Calculated properties

orthorhombic zinc tin nitride (space group Pna2₁, No. 33) by DFT (r2SCAN) → square of the largest thickness-shear coupling factor k 3.6 %, maximum effective transverse piezoelectric stress constant of a clamped thin film 0.80 C m⁻², highest figure of merit for piezoelectric energy harvesting 5.3 GPa
AsNi₅Te₂(001) slab (space group I4/mmm, No. 139), terminated by Te over 2 Ni by r2SCAN+rVV10 → work function φ 4.31 eV